Ti10Ga3Sb3 (P-62m)
functional: PBEsol+DMFT at 600 K with a fixed double counting
DMFT magnetic-ion character of the band-edge states (lesser of the two edge values, 0 if there is no gap or a broad band defines it): 0.00 %
electronic heat capacity coefficient by DMFT: 38.1 mJ/(mol K²)

IrRh2Te3S6 (C2/m)
functional: PBEsol+DMFT
Sommerfeld parameter γ: 8.12 mJ/(mol K²)

Co2Cu2NiAg (Amm2)
functional: PBEsol+DMFT
Sommerfeld parameter γ: 122.82 mJ/(mol K²)

NiPd2Pt (P4/mmm)
functional: r2SCAN meta-GGA
ΔE_hull: 42 meV per atom
crystal binding energy relative to isolated atoms: 4.66 eV per atom
DOS at the Fermi level: 0.78 per eV per atom
unrenormalised electronic heat capacity coefficient: 7.36 mJ/(mol K²)
density: 13.81 g/cm^3
formation energy with SOC: -0.027 eV per atom

HfAuGa (F-43m)
functional: r2SCAN meta-GGA
S_vib at 50 K: 12.9 J/(mol K)
S_vib at 100 K: 41.1 J/(mol K)
S_vib at 200 K: 84.3 J/(mol K)
S_vib at 298 K: 112.5 J/(mol K)
S_vib at 600 K: 163.8 J/(mol K)
S_vib at 1000 K: 201.6 J/(mol K)

La2YSnO (P4/mmm)
functional: r2SCAN meta-GGA
ΔE_hull: 107 meV per atom
crystal binding energy relative to isolated atoms: 5.25 eV per atom
DOS at the Fermi level: 0.75 per eV per atom
unrenormalised electronic heat capacity coefficient: 8.80 mJ/(mol K²)
density: 6.74 g/cm^3
formation energy with SOC: -1.637 eV per atom

amorphous Ga22Ge15Se63
functional: r2SCAN+rVV10
remark: a learned potential made the glass
phonon entropy S_ph (T = 300 K): 4.65 k_B per atom
energy of zero-point motion: 28.5 meV per atom

B2 MgY (Pm-3m)
functional: DFT-LDA
direction-averaged CLTE at 300 K: 13.99 10⁻⁶/K
average Grüneisen parameter at 300 K: 1.215
constant-pressure heat capacity at 300 K: 49.64 J/(mol K)
entropy at 298.15 K: 72.64 J/(mol K)

Ti5Mn4Cu (P4/mmm)
functional: PBEsol+DMFT
Sommerfeld parameter γ: 29.88 mJ/(mol K²)

Mg3NiO4 (Pm-3m)
functional: harmonic phonons (r2SCAN+U, with PBEsol+U's Born charges)
first phononic bandgap edge ratio f_upper/f_lower from r2SCAN+U (1 when there is no gap): 1
zero-point energy (r2SCAN+U): 70.9 meV per atom
vibrational entropy at 298 K (r2SCAN+U): 117.6 J/(mol K)
vibrational heat capacity C_v at 298 K from r2SCAN+U harmonic phonons: 150.4 J/(mol K)

YRu6As4 (P-6m2)
functional: r2SCAN meta-GGA
ΔE_hull: 19 meV per atom
crystal binding energy relative to isolated atoms: 5.35 eV per atom
DOS at the Fermi level: 0.43 per eV per atom
unrenormalised electronic heat capacity coefficient: 11.2 mJ/(mol K²)
density: 9.81 g/cm^3

V2W5Mo5 (C2/m)
functional: r2SCAN meta-GGA
ΔE_hull: 12 meV per atom
crystal binding energy relative to isolated atoms: 6.51 eV per atom
DOS at the Fermi level: 0.44 per eV per atom
unrenormalised electronic heat capacity coefficient: 12.4 mJ/(mol K²)
density: 13.55 g/cm^3
formation energy with SOC: -0.060 eV per atom

CrVF6 (R-3)
functional: r2SCAN+U
heat capacity at constant volume (50 K): 20.0 J/(mol K)
heat capacity at constant volume (100 K): 65.6 J/(mol K)
heat capacity at constant volume (200 K): 129.6 J/(mol K)
heat capacity at constant volume (298 K): 160.0 J/(mol K)
heat capacity at constant volume (600 K): 188.0 J/(mol K)
heat capacity at constant volume (1000 K): 195.2 J/(mol K)

Ba2NH (R-3m)
functional: r2SCAN meta-GGA
heat capacity at constant volume (50 K): 35.2 J/(mol K)
heat capacity at constant volume (100 K): 56.0 J/(mol K)
heat capacity at constant volume (200 K): 75.2 J/(mol K)
heat capacity at constant volume (298 K): 85.2 J/(mol K)
heat capacity at constant volume (600 K): 95.2 J/(mol K)
heat capacity at constant volume (1000 K): 98.0 J/(mol K)

Sr2IrBiN (P4/mmm)
functional: r2SCAN+rVV10
ΔE_hull: 67 meV per atom
crystal binding energy relative to isolated atoms: 4.54 eV per atom
DOS at the Fermi level: 0.43 per eV per atom
unrenormalised electronic heat capacity coefficient: 5.10 mJ/(mol K²)
density: 8.00 g/cm^3
formation energy with SOC: -0.784 eV per atom

ErNiSi3 (Cmmm)
functional: r2SCAN, harmonic, at constant volume
C_v (r2SCAN, harmonic, T = 298 K): 109.0 J/(mol K)

Cu2InAlO4 (P2/m)
functional: DFT (PBEsol)
lowest Γ-point phonon frequency excluding acoustic modes (imaginary reported as negative): 53.83 cm⁻¹
direction-averaged CLTE at 300 K: 5.392 10⁻⁶/K
average Grüneisen parameter at 300 K: 0.877
constant-pressure heat capacity at 300 K: 154.32 J/(mol K)
entropy at 298.15 K: 168.56 J/(mol K)

Ni6RhGe (C2/m)
functional: r2SCAN meta-GGA
ΔE_hull: 81 meV per atom
crystal binding energy relative to isolated atoms: 4.73 eV per atom
DOS at the Fermi level: 1.05 per eV per atom
unrenormalised electronic heat capacity coefficient: 19.84 mJ/(mol K²)
density: 9.72 g/cm^3

VS2 (P42/mnm), +3.38% shear strain between [001] and [110]
functional: PBEsol+DMFT
Sommerfeld parameter γ: 9.426 mJ/(mol K²)

Ga6PAs4Sb (Pmm2)
functional: r2SCAN meta-GGA
lowest Γ-point phonon frequency excluding acoustic modes (imaginary reported as negative): 32.26 cm⁻¹
direction-averaged CLTE at 300 K: 5.583 10⁻⁶/K
average Grüneisen parameter at 300 K: 0.721
constant-pressure heat capacity at 300 K: 277.9 J/(mol K)
entropy at 298.15 K: 393.7 J/(mol K)

U3MnSb5 (P63/mcm)
functional: r2SCAN meta-GGA
ΔE_hull: 0.0 meV per atom
crystal binding energy relative to isolated atoms: 4.19 eV per atom
DOS at the Fermi level: 0.53 per eV per atom
unrenormalised electronic heat capacity coefficient: 11.16 mJ/(mol K²)
density: 9.90 g/cm^3
formation energy with SOC: -0.587 eV per atom

NbVWMo (F-43m)
functional: r2SCAN meta-GGA
ΔE_hull: 39 meV per atom
crystal binding energy relative to isolated atoms: 6.25 eV per atom
DOS at the Fermi level: 0.76 per eV per atom
unrenormalised electronic heat capacity coefficient: 7.16 mJ/(mol K²)
density: 11.29 g/cm^3
formation energy with SOC: -0.067 eV per atom

Ba2ZnSbN (P21/m)
functional: r2SCAN+rVV10
heat capacity at constant volume (50 K): 54.5 J/(mol K)
heat capacity at constant volume (100 K): 89.0 J/(mol K)
heat capacity at constant volume (200 K): 110.0 J/(mol K)
heat capacity at constant volume (298 K): 117.0 J/(mol K)
heat capacity at constant volume (600 K): 122.5 J/(mol K)
heat capacity at constant volume (1000 K): 124.0 J/(mol K)

rock-salt HfN (Fm-3m)
functional: r2SCAN, quasi-harmonic to first order, at constant pressure, with the electrons' part, if any
heat capacity at constant pressure at 300 K (r2SCAN): 41.0 J/(mol K)
experimental value: heat capacity 40.4 J/(mol K)

Mn2Ni3Ga (P-3m1)
functional: r2SCAN meta-GGA
ΔE_hull: 21 meV per atom
crystal binding energy relative to isolated atoms: 4.21 eV per atom
DOS at the Fermi level: 0.74 per eV per atom
unrenormalised electronic heat capacity coefficient: 10.44 mJ/(mol K²)
density: 8.09 g/cm^3

CeEuF6 (Amm2)
functional: r2SCAN meta-GGA
ΔE_hull: 0.0 meV per atom
crystal binding energy relative to isolated atoms: 5.67 eV per atom
DOS at the Fermi level: 1.28 per eV per atom
unrenormalised electronic heat capacity coefficient: 24.16 mJ/(mol K²)
density: 6.35 g/cm^3

FeCo7 (Fm-3m)
functional: r2SCAN meta-GGA
ΔE_hull: 43 meV per atom
crystal binding energy relative to isolated atoms: 4.73 eV per atom
DOS at the Fermi level: 0.60 per eV per atom
unrenormalised electronic heat capacity coefficient: 11.28 mJ/(mol K²)
density: 8.87 g/cm^3

Sc4Mg3Al (P4/mmm)
functional: r2SCAN meta-GGA
ΔE_hull: 15 meV per atom
crystal binding energy relative to isolated atoms: 3.26 eV per atom
DOS at the Fermi level: 0.74 per eV per atom
unrenormalised electronic heat capacity coefficient: 13.92 mJ/(mol K²)
density: 2.62 g/cm^3

Ba2Sr6Mg (Immm)
functional: r2SCAN meta-GGA
ΔE_hull: 84 meV per atom
crystal binding energy relative to isolated atoms: 1.78 eV per atom
DOS at the Fermi level: 1.00 per eV per atom
unrenormalised electronic heat capacity coefficient: 21.15 mJ/(mol K²)
density: 2.71 g/cm^3

Sr6Al7O16 (I-43d)
functional: r2SCAN meta-GGA
S_vib at 50 K: 35 J/(mol K)
S_vib at 100 K: 139 J/(mol K)
S_vib at 200 K: 365 J/(mol K)
S_vib at 298 K: 557 J/(mol K)
S_vib at 600 K: 980 J/(mol K)
S_vib at 1000 K: 1328 J/(mol K)

PdPt5 (C2/m), at 7.5 GPa
functional: PBEsol+DMFT
Sommerfeld parameter γ: 24.972 mJ/(mol K²)

LiEuAsS3 (P21/c)
functional: r2SCAN meta-GGA
ΔE_hull: 25 meV per atom
crystal binding energy relative to isolated atoms: 3.87 eV per atom
DOS at the Fermi level: 0.18 per eV per atom
unrenormalised electronic heat capacity coefficient: 2.52 mJ/(mol K²)
density: 4.22 g/cm^3